Compound & Symmetry & Theory & Bulk modulus K [GPa] \\
\hline
Rh2CuB & Cmcm, #63 & r²SCAN & 228 \\
La2ScCrSe6 & P2_1/c, #14 & r²SCAN & 68 \\
SrMgCdP2 & Cm & GGA-PBEsol & 59 \\
lithium iron nitride & Ia-3 & r²SCAN & 104 \\
TaTi$_2$SiC$_4$ & P3m1 & MACE-MPA-0 (machine-learned potential) & 165 \\
Ti$_3$VC$_4$ & Pm-3m & r²SCAN & 277 \\
Zr$_4$ZnSb & P4/mcc & PET-MAD-S 1.6 (machine-learned potential) & 99 \\
Mg$_2$SnGeN$_4$ & I-42m & r²SCAN & 152 \\